| compound | symmetry | system | method | remark | result |
|---|---|---|---|---|---|
| InGe₂NbO₈ | I-4m2 | - | r2SCAN | - | me* 1.80 m_e |
| Ba3Lu2O7 | I4/mmm | at 12 GPa | rev-vdW-DF2 | - | theoretical Eg 0.0 eV |
| Ga₂AlP₃ | I-4m2 | +3% equibiaxial strain in (001), other strain components zero | DD-r2SCANH | - | theoretical minimum direct band gap 2.337 eV |
| Hf₂ZrN₄ | Pnma | (201)-oriented surface | r2SCAN+rVV10 | perhaps lowered by a distortion | surface energy σ 2.1 J m⁻² |